We ran r²SCAN+rVV10 on AlBr2CuI2 [C2, monoclinic] and found that its a-axis hole effective mass is 1.2 m_e, its hole eff. mass (b direction) is 12 m_e and its hole effective mass perpendicular to the ab plane is 17 m_e. When RbNb2PSe10 [Pc] is calculated with r²SCAN+rVV10, the mh at 3° to [100] is 1.4 m_e, the hole effective mass mh* at 3° from the (001) normal is 2.4 m_e and the hole eff. mass (b direction) is 22 m_e. We ran r2SCAN meta-GGA on α-osmium tetraphosphide [P21/c, monoclinic] and found that its hole effective mass at 19° from the c axis is 0.38 m_e, its mh at 19° to the (100) plane normal is 0.76 m_e and its hole eff. mass (b direction) is 1.4 m_e. We ran r²SCAN+U on Ag2MnF8 [P-3m1] and found that its valence-band hole effective mass within the ab plane is 7.3 m_e and its hole effective mass along the c axis is 0.20 m_e. We ran r²SCAN+rVV10 on Pt2Se6Sn [C2/m, monoclinic] and found that its mh at 6° to [100] is 0.27 m_e, its hole eff. mass (b direction) is 1.6 m_e and its hole effective mass mh* at 6° from the (001) normal is 1.8 m_e. We ran r2SCAN meta-GGA on calcium zinc oxysulfide [Pnma, orthorhombic] and found that its hole eff. mass (b direction) is 0.29 m_e, its hole effective mass along the c axis is 1.5 m_e and its a-axis hole effective mass is 2.9 m_e. We ran r2SCAN meta-GGA on K2PbP4O12 [I-4] and found that its valence-band hole effective mass within the ab plane is 2.1 m_e and its hole effective mass along the c axis is 1.7 m_e. When 2H-YCuO2 [P63/mmc] is calculated with r2SCAN meta-GGA, the valence-band hole effective mass within the ab plane is 2.6 m_e and the hole effective mass along the c axis is 12 m_e. We ran r²SCAN+rVV10 on Cd2P2Se6 [R-3] and found that its valence-band hole effective mass within the ab plane is 0.62 m_e. We ran r2SCAN meta-GGA on Bi2Ni4Sb2Ti3 [I-42m, tetragonal] and found that its valence-band hole effective mass within the ab plane is 0.55 m_e. When orthorhombic F4GdK is calculated with r2SCAN meta-GGA, the a-axis hole effective mass is 30 m_e, the hole eff. mass (b direction) is 30 m_e and the hole effective mass along the c axis is 38 m_e. When cadmium oxide [P3m1, trigonal] is calculated with r2SCAN meta-GGA, the valence-band hole effective mass within the ab plane is 1.6 m_e and the hole effective mass along the c axis is 4.6 m_e.